Computed values

Within r2SCAN+rVV10, Rb2BaNpTe4 (No. 10) is found to have a hull distance of 67 meV/atom, a cohesive energy E_c of 3.79 eV per atom, a D_calc of 5.29 g/cc and a formation enthalpy with spin-orbit coupling of -1.442 eV per atom.

Mg2PdSi (P63/mmc) was studied in r2SCAN meta-GGA, where its imaginary part of the interband dielectric function at 0.5 eV equals 19, its imaginary part of the interband dielectric function at 0.75 eV equals 10, its imaginary part of the interband dielectric function at 1 eV equals 7.1, its imaginary part of the interband dielectric function at 1.25 eV equals 9.1, its imaginary part of the interband dielectric function at 1.5 eV equals 13 and its imaginary part of the interband dielectric function at 2 eV equals 20.

CdBiP (No. 5) was studied in r2SCAN+rVV10, where its mean atomic volume equals 27.2 Å³/atom.

Within r2SCAN meta-GGA, the (01-12) face of barium cadmium tantalate (Ba3CdTa2O9) (No. 164) (terminated by a half layer of O over BaTa) is found to have a γ_surf of 0.94 J/m^2.

Within HSE06 hybrid DFT, AgCuIn2S4 (No. 121) is found to have an onset energy of strong light absorption (abs. coeff. 10/μm) of 2.954 eV, a reflectivity at 589 nm of 19.27 %, a refractive index n (λ = 589 nm) of 2.548, a k (589 nm) of 0.195, a refractive index n (λ = 193 nm) of 2.444 and a k (193 nm) of 1.273.

CrCo3 (No. 139) was studied in r2SCAN meta-GGA, where its calculated electronic band gap equals 0.00 eV.

copper (Cu) (No. 225) was studied in r2SCAN+rVV10, where its C33 equals 212 GPa, its C44 equals 96.7 GPa and its C66 equals 96.7 GPa. As measured, Cu (Fm-3m) has a C44 of 75.4 GPa (cubic, single crystal, 298 K) and a C66 of 75.2 GPa (single crystal).

Within r2SCAN meta-GGA, V12GaGe3 (No. 47) is found to have a magnetic polarization J of 0.19 T and a spin polarisation at the Fermi level of -35 %.

VReFe4 (F-43m) (+1% biaxial strain in the (001) plane) was studied in DFT (PBEsol), where its mean atomic volume equals 11.4 Å³/atom.

WMo3Se4S4 (No. 156) was studied in r2SCAN+rVV10, where its in-plane (ab) hole effective mass equals 0.68 m₀ and its hole mass parallel to the c-axis equals 4.2 m₀.

Within HSE06 hybrid DFT, the H interstitial paired with a Sn dopant on an In site in cubic indium monophosphide (No. 216) is found to have a net spin moment at charge +2 of 0 Bohr magnetons and a net spin moment at charge 0 of 0 Bohr magnetons.

YUS4 (No. 12) was studied in r2SCAN+rVV10, where its minimum uranium–sulfur bond distance d_min equals 2.58 angstrom and its minimum yttrium–sulfur bond distance d_min equals 2.74 angstrom.

Within Tersoff (force field), C3Si (No. 51) (+3% isotropic strain within the (001) plane) (remark: doubtful: it relaxed to a cell whose proportions differ from the given one's by over 8%) is found to have a strain energy of 129.0 meV/atom and a ⟨σ_∥⟩ (tension positive) of 47.13 GPa.

the Ti2NbGe2 (221) surface (No. 127) was studied in the study of adsorption in HSE06 (starting from r2SCAN's structures), where its E_ads(O) from HSE06 equals -2.734 eV.

Within r2SCAN meta-GGA, La2ZnSn (No. 123) is found to have an average Bader volume of La of 25.7 Å³, an average Bader volume of Zn of 27.5 Å³ and an average Bader volume of Sn of 36.9 Å³.

Within r2SCAN meta-GGA, InGa2Al (Pmmm) is found to have a magnitude of the Ga quadrupole coupling constant of 6.91 MHz, a Ga NQR frequency ν_NQR (highest line) of 3.63 MHz, a V_zz(Al) of 0.60 ×10²¹ V/m², a η_Q(Al) of 0.41, a magnitude of the Al quadrupole coupling constant of 2.13 MHz and an Al NQR frequency ν_NQR (highest line) of 0.620 MHz.

Within r2SCAN with HSE06 band edges, a Si self-interstitial in LiSi2N3 (No. 36) is found to have an ε(3+/2+) − E_v of 2.35 eV, an E_c − ε(3+/2+) of 4.15 eV, an ε(2+/1+) − E_v of 3.06 eV and an E_c − ε(2+/1+) of 3.45 eV.

A Rb dopant on a Ba site (4-fold site) in Ba3YSb3 (No. 15) (substituted fraction x = 1/12) was studied in DFT (PBEsol), where its calculated largest gap near E_F equals 0.209 eV and its calculated energy of the lowest unoccupied state relative to the highest occupied state equals 0.000 eV.

Within r2SCAN with HSE06 band edges, a N dopant on an O site in Sr2Ca(BO3)2 (No. 166) (remark: The perfect crystal gains by a distortion that a defect or a carrier set off in another calculation, so it is probably unstable at 0 K, and these numbers are for the undistorted form) is found to have a ZPL position for electron capture by a center of charge 0 of 2.77 eV, a relaxation energy for electron capture in charge state 0 of 1.17 eV, a mean energy of the phonons coupled to electron capture by a center of charge 0 of 76 meV, a lower-bound Huang-Rhys factor for capture of an electron by the defect with charge 0 of 15.3, a classical barrier height E_b for radiationless electron capture at defect charge 0 of 0.55 eV and a photoluminescence peak energy for radiative recombination of a conduction-band electron with the defect in charge state 0 of 1.60 eV.

Within the study of doping limits (r2SCAN, against HSE06's band edges), MgGa2SnN4 (Pc) is found to have a p-type pinning energy relative to the VBM of 1.32 eV and an n-type doping limit below the CBM of 0.31 eV.

Within QSGW with the vertex, sillenite-type Bi12GeO20 (r²SCAN-relaxed geometry) is found to have a calculated electronic band gap of 4.49 eV. Measurements on it find a band gap of 3.2 eV (single crystal).

C8H20N4P2S2 (P21/c) was studied in r2SCAN+rVV10, where its V_zz(P) equals 5.50 ×10²¹ V/m², its η_Q(P) equals 0.10, its V_zz(S) equals 18.8 ×10²¹ V/m², its η_Q(S) equals 0.10, its magnitude of the S quadrupole coupling constant equals 31.5 MHz and its S NQR frequency ν_NQR (highest line) equals 15.8 MHz.

Within rev-vdW-DF2, Th3P2N2 (No. 166) is found to have a magnetic moment of 0.00 μ_B/atom.

Within r2SCAN meta-GGA, CaY3Au2 (Pmc21) is found to have an elastic stiffness C44 of 14.9 GPa, an elastic stiffness C55 of 30.1 GPa and an elastic stiffness C66 of 28.3 GPa.